| Crystal | Symmetry | Method | Remark | Formation enthalpy [eV atom⁻¹] | expt. |
|---|---|---|---|---|---|
| orthorhombic TaCO$_{4}$ | Cmmm | r²SCAN+rVV10 | - | -2.26 | - |
| AuAlSiTe4 | C2 | r2SCAN meta-GGA | - | -0.24 | - |
| hexagonal Hf$_{2}$BeAl$_{3}$ | P6$_{3}$/mmc | r2SCAN meta-GGA | - | -0.42 | - |
| InAl4P5 | Pna21 | r²SCANh | - | -0.69 | - |
| WVC2 | Pmm2 | DFT (PBEsol) | - | -0.17 | - |
| tetragonal VMn$_{2}$Ru$_{4}$Sn | P4/mmm | r2SCAN meta-GGA | - | -0.25 | - |
| hexagonal chromium disilicide | - | r2SCAN meta-GGA | doubtful: it includes the strain energy of another functional's geometry | -0.23 | formation enthalpy -77.3 kJ/mol, or -0.267 eV/atom (298 K) |
| tetragonal Li$_{3}$VS$_{4}$ | I-42m | DFT (PBE) | - | -1.09 | - |